Calculated properties

## RhPd2In3 in P4/mmm
DFT-PBEsol results
volume of the conventional unit cell: 100.9 Å³
number of atoms in the cell: 6

## GaSeF in Pnnm
rev-vdW-DF2 results
volume of the conventional unit cell: 234.9 Å³
number of atoms in the cell: 12

## BaLaF5 in #15
r²SCAN+U results
volume of the conventional unit cell: 462.6 Å³
number of formula units Z: 4

## GeTaSe2 in #187
r²SCAN+rVV10 results
volume of the conventional unit cell: 87.16 Å³
number of atoms in the cell: 4
volume per atom: 21.79 Å³

## Ir2GeSi in #11
MACE-MPA-0 (machine-learned potential) results
volume of the conventional unit cell: 121.1 Å³
number of formula units Z: 2

## NiH in #216
DFT-r2SCAN results
volume of the conventional unit cell (Z = 4): 54.56 Å³

## Ba2SrTi3O9 in Pmm2
MACE-MPA-0 (machine-learned potential) results
volume of the conventional unit cell (15 atoms): 195.7 Å³
volume per atom: 13.05 Å³

## Tl2Ag3(PO4)3 in #15
DFT-r2SCAN results
volume of the conventional unit cell (Z = 4): 1028 Å³

## Ag in #229
PET-OMat-S (machine-learned potential) results
volume of the conventional unit cell (2 atoms): 35.81 Å³

## wurtzite GaSb
PET-OMat-S (machine-learned potential) results
volume of the conventional unit cell (Z = 2): 120.2 Å³

## 211 MAX phase Ti2AlC
DFT-PBEsol results
volume of the conventional unit cell (8 atoms): 109.0 Å³

## WC-type ZrTe
vdW-DF-C09 results
volume of the conventional unit cell (Z = 1): 47.77 Å³

## InAlSb2 in #156
MACE-MPA-0 (machine-learned potential) results
volume of the conventional unit cell: 395.2 Å³
number of formula units Z: 3

## TiMo3Al2C2 in P3m1
DFT-PBEsol results
volume of the conventional unit cell (Z = 1): 104.7 Å³

## WSiO5 in #85
r²SCAN+rVV10 results
volume of the conventional unit cell: 162.8 Å³
number of atoms in the cell: 14
volume per atom: 11.63 Å³

## Li2AgSn in F-43m
DFT-PBEsol results
volume of the conventional unit cell: 272.8 Å³
number of formula units Z: 4

## Hg(NH2)Cl in #51
r²SCAN+D3 results
volume of the conventional unit cell: 150.0 Å³
number of formula units Z: 2

## Y3HfN4 in #65
DFT-r2SCAN results
volume of the conventional unit cell (16 atoms): 219.0 Å³

## Rh2VSi in #63
DFT-r2SCAN results
volume of the conventional unit cell: 214.2 Å³
number of atoms in the cell: 16

## V8NiPd2Pt in #12
HSE03 results
volume of the conventional unit cell: 318.3 Å³
number of atoms in the cell: 24

## NpTcB4 in #65
DFT-r2SCAN results
volume of the conventional unit cell: 248.4 Å³
number of formula units Z: 4
volume per atom: 10.35 Å³

## SrAl2Si2 in #164
DFT-r2SCAN results
volume of the conventional unit cell: 113.2 Å³
number of formula units Z: 1

## PdFe2 in #194
DFT-PBEsol results
volume of the conventional unit cell: 77.53 Å³
number of atoms in the cell: 6
volume per atom: 12.92 Å³

## Pd in #225
MEAM (force field) results
volume of the conventional unit cell: 58.82 Å³
number of atoms in the cell: 4

## Cd2SO in #123
DFT-PBE results
volume of the conventional unit cell (4 atoms): 69.62 Å³
volume per atom: 17.41 Å³

## K4PtNi in R-3m
PET-OMat-S (machine-learned potential) results
volume of the conventional unit cell (hexagonal axes): 691.4 Å³
number of formula units Z: 3

## InB7P5As3 in #8
PET-OMAD-S (machine-learned potential) results
volume of the conventional unit cell (Z = 2): 440.0 Å³

## Ni2AgAl3 in #65
DFT-HSE06 results
volume of the conventional unit cell: 158.5 Å³
number of atoms in the cell: 12

## GeOsS in #31
DFT-r2SCAN results
volume of the conventional unit cell (6 atoms): 96.36 Å³

## SnSiGeO6 in P1
DFT-PBEsol results
volume of the conventional unit cell: 129.6 Å³
number of formula units Z: 1

## MgCd2SnO4 in #156
SevenNet-0 (machine-learned potential) results
volume of the conventional unit cell: 130.9 Å³
number of atoms in the cell: 8

## Cd2MgZnTe4 in I-4
PET-MAD-S 1.6+D3(BJ) (machine-learned potential) results
volume of the conventional unit cell: 517.8 Å³
number of atoms in the cell: 16